With r2SCAN meta-GGA, we obtain for Th2RuPt3Si4 (space group P-4m2, tetragonal) a formation energy relative to the convex hull of 0.0 meV atom⁻¹, an atomisation energy per atom of 6.55 eV/atom, a DOS(EF) of 0.29 per eV per atom, a bare Sommerfeld coefficient of 6.9 mJ/(mol K²), a crystal density of 11.9 g cm⁻³ and a formation energy with SOC of -1.160 eV/atom.
With r2SCAN meta-GGA, we obtain for MgZrIn2 (space group P4/mmm, tetragonal) a formation energy relative to the convex hull of 0.0 meV atom⁻¹, an atomisation energy per atom of 3.42 eV/atom, a DOS(EF) of 0.30 per eV per atom, a bare Sommerfeld coefficient of 2.84 mJ/(mol K²) and a crystal density of 6.68 g cm⁻³.
Calculations on Zr6TaIn5 (space group Cmmm, orthorhombic) with r2SCAN meta-GGA yield a formation energy relative to the convex hull of 51 meV atom⁻¹, an atomisation energy per atom of 4.84 eV/atom, a DOS(EF) of 0.62 per eV per atom, a bare Sommerfeld coefficient of 17.6 mJ/(mol K²), a crystal density of 8.29 g cm⁻³ and a formation energy with SOC of -0.332 eV/atom.
With r2SCAN meta-GGA, we obtain for ScCu3Zn9 (space group C2/m, monoclinic) a formation energy relative to the convex hull of 0.0 meV atom⁻¹, an atomisation energy per atom of 2.43 eV/atom, a DOS(EF) of 0.39 per eV per atom, a bare Sommerfeld coefficient of 12.0 mJ/(mol K²) and a crystal density of 7.52 g cm⁻³.
Calculations on MnFeIr2 (space group P4/mmm, tetragonal) with r2SCAN meta-GGA yield a formation energy relative to the convex hull of 43 meV atom⁻¹, an atomisation energy per atom of 5.83 eV/atom, a DOS(EF) of 0.43 per eV per atom, a bare Sommerfeld coefficient of 4.00 mJ/(mol K²), a crystal density of 15.21 g cm⁻³ and a formation energy with SOC of -0.293 eV/atom.
Calculations on Rb4NaZn3F12 (space group Im-3m, cubic) with r2SCAN meta-GGA yield a formation energy relative to the convex hull of 0.0 meV atom⁻¹, an atomisation energy per atom of 3.70 eV/atom, a DOS(EF) of 0.32 per eV per atom, a bare Sommerfeld coefficient of 15.2 mJ/(mol K²) and a crystal density of 4.57 g cm⁻³.
Calculations on In3Sb (space group P63/mmc, hexagonal) with r²SCAN+rVV10 yield a formation energy relative to the convex hull of 137 meV atom⁻¹, an atomisation energy per atom of 2.65 eV/atom, a DOS(EF) of 0.28 per eV per atom, a bare Sommerfeld coefficient of 2.64 mJ/(mol K²), a crystal density of 7.20 g cm⁻³ and a formation energy with SOC of 0.038 eV/atom.
With r2SCAN meta-GGA, we obtain for TaRh2Pt (space group P4/mmm, tetragonal) a formation energy relative to the convex hull of 0.0 meV atom⁻¹, an atomisation energy per atom of 6.85 eV/atom, a DOS(EF) of 0.68 per eV per atom, a bare Sommerfeld coefficient of 6.40 mJ/(mol K²), a crystal density of 16.35 g cm⁻³ and a formation energy with SOC of -0.722 eV/atom.
With r2SCAN meta-GGA, we obtain for Sr2CoGa3 (space group P63/mmc, hexagonal) a formation energy relative to the convex hull of 176 meV atom⁻¹, an atomisation energy per atom of 3.10 eV/atom, a DOS(EF) of 0.47 per eV per atom, a bare Sommerfeld coefficient of 6.60 mJ/(mol K²) and a crystal density of 5.64 g cm⁻³.
With r2SCAN meta-GGA, we obtain for Zr3SiO (space group Cmcm, orthorhombic) a formation energy relative to the convex hull of 18 meV atom⁻¹, an atomisation energy per atom of 6.56 eV/atom, a DOS(EF) of 0.32 per eV per atom, a bare Sommerfeld coefficient of 3.80 mJ/(mol K²) and a crystal density of 6.40 g cm⁻³.
With r2SCAN meta-GGA, we obtain for CaFe6Ge6 (space group Immm, orthorhombic) a formation energy relative to the convex hull of 25 meV atom⁻¹, an atomisation energy per atom of 4.25 eV/atom, a DOS(EF) of 0.23 per eV per atom, a bare Sommerfeld coefficient of 7.2 mJ/(mol K²) and a crystal density of 7.28 g cm⁻³.
Calculations on Sc8PdAg2 (space group C2/m, monoclinic) with r2SCAN meta-GGA yield a formation energy relative to the convex hull of 58 meV atom⁻¹, an atomisation energy per atom of 4.07 eV/atom, a DOS(EF) of 0.57 per eV per atom, a bare Sommerfeld coefficient of 14.7 mJ/(mol K²) and a crystal density of 4.71 g cm⁻³.